Calculated properties

r2SCAN meta-GGA run on Y3Rh9Sn3B2 in P-62m, #189 finished: average Bader volume of Y = 13.6 Å³, average Bader volume of Rh = 18.0 Å³, average Bader volume of Sn = 16.5 Å³, average Bader volume of B = 8.5 Å³
r2SCAN with HSE06 band edges run on Mg6TiO8 in Fm-3m, #225, vacancy on the Mg sublattice (V_Mg) finished: unpaired electron count at charge -1 = 1, unpaired electron count at charge -2 = 0.00
r2SCAN + spin-orbit coupling run on Na5H7Se4O18 in P-1, #2, conduction-band electrons finished: Seebeck coefficient (1e+18 cm⁻³ doping, 600 K) = -518 μV/K, Seebeck coefficient (1e+19 cm⁻³ doping, 600 K) = -322 μV/K, Seebeck coefficient (1e+20 cm⁻³ doping, 600 K) = -143 μV/K, Seebeck coefficient (1e+21 cm⁻³ doping, 600 K) = -32 μV/K
r2SCAN+rVV10 run on YInS3 in P2_1/m, #11, calculated at 300 K finished: frequency below which phonons contribute 50% of κL in 100 nm grains = 42 cm⁻¹, frequency below which phonons contribute 90% of κL in 100 nm grains = 221 cm⁻¹
r2SCAN meta-GGA run on WRh6Pt in C2/m, #12 finished: C11 = 475 GPa, C12 = 224 GPa, C13 = 161 GPa, C22 = 428 GPa, C23 = 220 GPa, C33 = 472 GPa
vdW-DF run on ordered Ba0.5Ca0.5Si2 in P6/mmm, #191, periodic 1/1 multilayer finished: E_f = -0.33 eV/atom
WC run on TiCrRu5Ir in Amm2, #38, pressurized to 16 GPa finished: calculated band gap Eg = 0.00 eV
r2SCAN meta-GGA run on TiFeCoAl in F-43m, #216, calculated at 600 K finished: lattice contribution to the thermal conductivity = 34 W/mK, isotopically pure κph = 37 W/mK, phonon thermal conductivity for a grain size of 100 nm = 24 W/mK, lattice component of thermal diffusivity = 10 mm²/s, isochoric volumetric heat capacity = 3.33 MJ/(m³ K), heat-capacity-weighted anharmonic phonon linewidth as a percentage of frequency = 0.37
r2SCAN+rVV10 run on Tl3Ce3PuS8 in R-3m, #166 finished: E_hull = 39 meV atom⁻¹, atomization energy per atom = 4.92 eV/atom, density = 5.83 g/cm³, spin-orbit-corrected formation energy per atom = -1.654 eV/atom
r2SCAN meta-GGA run on Mg12Ga6Sn in R-3, #148 finished: average Bader volume of Mg = 8.6 Å³, average Bader volume of Ga = 37.3 Å³, average Bader volume of Sn = 54.5 Å³
EAM (force field) run on Pt2AgCu2 in I4mm, #107 finished: second-order elastic constant C44 = 68.85 GPa, Poisson's ratio (Voigt–Reuss–Hill average) = 0.356, polycrystalline longitudinal sound velocity = 3.858 km/s, polycrystalline transverse sound velocity = 1.823 km/s, elastic Debye temperature θD = 253.3 K
r2SCAN+DMFT at 600 K with a fixed double counting, paramagnetic run on AlTiMo3N6 in P6_322, #182, double counting: fixed, bands: r2scan, kelvin: 600 finished: PM-state E_gap (DMFT) = 0.0 eV, DMFT quasiparticle mass enhancement m*/mb = 1.11, γ_DMFT per f.u. = 12.0 mJ/(mol K²), largest long-lived local moment of the paramagnet along a single axis from dynamical mean-field theory = 0.17 Bohr magnetons, maximum instantaneous local moment along a single axis (DMFT) = 1.39 Bohr magnetons
r2SCAN with HSE06 band edges run on Al2CS in P-4m2, N on S's site (remark: further charges may be stable) finished: unpaired electron count at charge 0 = 1, unpaired electron count at charge -1 = 0.00
r2SCAN+rVV10 run on PdPtSe4 in C2/m, #12 finished: Pd 4d electron count per atom (filled states) = 8.8, occupied Pd 4d band centre relative to EF = -4.09 eV, Pt 5d electron count per atom (filled states) = 8.4, occupied Pt 5d band centre relative to EF = -4.36 eV, Se 4p electron count per atom (filled states) = 4.3, occupied Se 4p band centre relative to EF = -3.78 eV
r2SCAN shifted to the HSE06 gap run on GeTe2O6 in C2/c, #15 finished: refractive index along the b axis at 589 nm = 1.69, refractive index at 589 nm at 21° to the c axis = 1.74, n(589 nm) at 56° from the a axis = 1.85
r2SCAN meta-GGA run on Cu0.875Mg0.125WO4 in P2/c, #13, random solid solution (remark: The cell didn't keep the structure that is given, since it was strained by 7%, so its values are those of a distorted form) finished: enthalpy of mixing = 4.1 meV atom⁻¹, ΔH_mix/[x(1 − x)] = 0.225 eV per shared site, density = 7.66 g/cm³
r2SCAN meta-GGA run on YZr4N4 in C2/m, #12 finished: smallest supercell area lattice-matched to diamond(001) within 2% = 158 Å², misfit strain for the best simple match to diamond(001) = 8.1 %
r2SCAN shifted to the HSE06 gap + spin-orbit coupling run on Cs2Mg2BiSb in P4mm finished: n∞ = 2.83, ion-clamped dielectric constant = 8.03, refractive index n (λ = 589 nm) = 3.49, birefringence Δn at long wavelengths = 0.149, birefringence at 589 nm = 0.248, direct absorption onset at α = 1 μm⁻¹ = 1.41 eV
r2SCAN meta-GGA run on EuH2SiO4 in I-42d, #122 finished: electron density-of-states effective mass = 0.27 m_0, conduction band effective density of states Nc at 300 K = 3.6e+18 cm^-3, energy separation to the next conduction band of the same spin = 0.51 eV, ΔE from CBM to opposite-spin CBM = 0.26 eV, energy separation to the next valence band of the same spin = 0.00 eV
GLLB-SC run on KY(TeO3)2 in Pnma, on the r2SCAN structure finished: calculated band gap Eg = 5.12 eV
r2SCAN+U run on FeScF6 in R-3, #148 finished: largest on-site spin moment (sphere-integrated) = 4.12 Bohr magnetons
HSE06 hybrid DFT run on KNdTe2 in R-3m, #166 finished: undoped electrical conductivity over relaxation time along the a axis at 900 K = 0.00013 ×10¹⁸ per Ω m s, undoped electrical conductivity over relaxation time along the c axis at 900 K = 4.4e-05 ×10¹⁸ per Ω m s
HSE06 hybrid DFT run on Sr3Be2O5 in P2_1/c, #14 finished: calculated minimum direct band gap = 5.52 eV, calculated electronic band gap Eg with SOC included = 5.45 eV
EAM (force field) run on WPd3 in I4/mmm, #139, pressurized to 10 GPa finished: softest optical mode frequency at q = 0 (negative if unstable) = 126.3 cm⁻¹